Q: What does r2SCAN+rVV10 give for non-crystalline Ga0.47In0.29Sn0.24O1.62 (remark: a learned potential made the glass; this method failed its lab check; its conductivities tend to be low)?
A: The 100 K thermal conductivity by the Allen-Feldman (AF) method is 0.455 W/(m·K), the 150 K thermal conductivity by the Allen-Feldman (AF) method is 0.604 W/(m·K), the 200 K thermal conductivity by the Allen-Feldman (AF) method is 0.707 W/(m·K), the 250 K thermal conductivity by the Allen-Feldman (AF) method is 0.779 W/(m·K), the 400 K thermal conductivity by the Allen-Feldman (AF) method is 0.892 W/(m·K) and the 500 K thermal conductivity by the Allen-Feldman (AF) method is 0.927 W/(m·K).

Q: What does r2SCAN+rVV10 give for non-crystalline Ta2O5-Al2O3-Nb2O5 (31 mol% Al2O3 and 18 mol% Nb2O5, balance Ta2O5) (remark: a learned potential made the glass; this method failed its lab check; its conductivities tend to be low)?
A: The 100 K thermal conductivity by the Allen-Feldman (AF) method is 0.348 W/(m·K), the 150 K thermal conductivity by the Allen-Feldman (AF) method is 0.480 W/(m·K), the 200 K thermal conductivity by the Allen-Feldman (AF) method is 0.577 W/(m·K), the 250 K thermal conductivity by the Allen-Feldman (AF) method is 0.650 W/(m·K), the 400 K thermal conductivity by the Allen-Feldman (AF) method is 0.779 W/(m·K) and the 500 K thermal conductivity by the Allen-Feldman (AF) method is 0.823 W/(m·K).

Q: What does r2SCAN+rVV10 give for non-crystalline Al2O3/La2O3-doped GeO2 (5.4 mol% Al2O3 and 2.7 mol% La2O3) (remark: a learned potential made the glass; this method failed its lab check; its conductivities tend to be low)?
A: The 100 K thermal conductivity by the Allen-Feldman (AF) method is 0.368 W/(m·K), the 150 K thermal conductivity by the Allen-Feldman (AF) method is 0.469 W/(m·K), the 200 K thermal conductivity by the Allen-Feldman (AF) method is 0.531 W/(m·K), the 250 K thermal conductivity by the Allen-Feldman (AF) method is 0.573 W/(m·K), the 400 K thermal conductivity by the Allen-Feldman (AF) method is 0.645 W/(m·K) and the 500 K thermal conductivity by the Allen-Feldman (AF) method is 0.670 W/(m·K).